DFT results

## orthorhombic Ba₂B₆O₁₁ (Fdd2)
r2SCAN results
unit cell volume: 1658 Å³
number of atoms in the cell: 152

## Ca3H2I4 (I4/mmm)
r2SCAN results
unit cell volume: 704.0 Å³
number of formula units Z: 2

## rhombohedral Sn₃C₆Si (R3m)
PET-OMAD-S (machine-learned potential) results
unit cell volume (hexagonal axes): 391.8 Å³
number of formula units Z: 3

## hcp Ta
PBEsol results
unit cell volume (2 atoms): 36.23 Å³

## rhombohedral GeTe
PBEsol results
unit cell volume (hexagonal axes): 157.1 Å³
number of formula units Z: 3

## trigonal SrB₂F₈ (P3̄m1)
LDA results
unit cell volume: 125.4 Å³
number of atoms in the cell: 11

## hexagonal La₅Sn₃ (P6₃/mcm)
r2SCAN+rVV10 results
unit cell volume: 547.5 Å³
number of atoms in the cell: 16

## hexagonal KHfCl₃ (P6₃/mmc)
PBEsol results
unit cell volume: 251.2 Å³
number of formula units Z: 2

## hexagonal Co₄NiGe (P6̄m2)
r2SCAN results
unit cell volume: 67.73 Å³
number of atoms in the cell: 6

## orthorhombic Li₅CSe₂ (Immm)
r2SCAN results
unit cell volume (32 atoms): 535.4 Å³

## K2TlSb2 (Pnma)
r2SCAN results
unit cell volume (Z = 8): 1568 Å³

## tetragonal Hf₂WPd (P4/mmm)
PBEsol results
unit cell volume (Z = 1): 71.01 Å³

## orthorhombic C₅H₉N₃ (P2₁2₁2₁)
r2SCAN+rVV10 results
unit cell volume (Z = 4): 540.6 Å³

## rhombohedral LaAlGa₂O₆ (R3̄)
PBEsol results
unit cell volume (hexagonal axes): 371.2 Å³
number of formula units Z: 3

## CaZnAl (P-62m)
HSE06 results
unit cell volume: 195.8 Å³
number of atoms in the cell: 9

## wurtzite ZnS (P6₃mc)
LDA results
unit cell volume: 74.85 Å³
number of formula units Z: 2

## Ti3Ga5 (Pmmm)
r2SCAN results
unit cell volume (8 atoms): 123.6 Å³

## tetragonal RaNH (I4mm)
r2SCAN results
unit cell volume (6 atoms): 115.3 Å³

## monoclinic Hg₃MoO₆ (C2)
r2SCAN+rVV10 results
unit cell volume (20 atoms): 304.0 Å³

## In4P3As (P-4m2)
PBEsol results
unit cell volume: 207.9 Å³
number of formula units Z: 1
volume per atom: 25.99 Å³

## InTeCl (P21/m)
r2SCAN+rVV10 results
unit cell volume (6 atoms): 192.6 Å³
volume per atom: 32.10 Å³

## orthorhombic Ag₂PdSe₂ (Cmc2₁)
r2SCAN results
unit cell volume: 412.3 Å³
number of formula units Z: 4

## tetragonal CaHfN₂ (I4₁/amd)
HSE06 results
unit cell volume (Z = 4): 204.7 Å³

## delta-Ni₅Ga₃
PBEsol results
unit cell volume (Z = 2): 183.1 Å³

## tetragonal Pd₄Si (P4/nbm)
PBEsol results
unit cell volume (Z = 2): 147.1 Å³

## Zn2GaO3(NO3) (Pbca)
r2SCAN+rVV10 results
unit cell volume: 935.2 Å³
number of formula units Z: 8

## orthorhombic ZnBi₂TiO₆ (Amm2)
SevenNet-0 (machine-learned potential) results
unit cell volume: 304.8 Å³
number of formula units Z: 2

## cubic OsO₃ (Pm3̄m)
PET-OMAD-S (machine-learned potential) results
unit cell volume (Z = 1): 51.81 Å³

## monoclinic GaSn₃C₃N (Pm)
PET-OMat-S (machine-learned potential) results
unit cell volume: 122.6 Å³
number of formula units Z: 1
volume per atom: 15.32 Å³

## Bi8CuAl7(BO3)16 (P1)
r2SCAN results
unit cell volume (80 atoms): 1068 Å³
volume per atom: 13.35 Å³

## monoclinic FeVO₂(OH)₂ (P2₁/m)
r2SCAN+U results
unit cell volume: 140.0 Å³
number of formula units Z: 2
volume per atom: 8.750 Å³

## orthorhombic La₆GaSi₂ (Immm)
r2SCAN+rVV10 results
unit cell volume: 1072 Å³
number of atoms in the cell: 36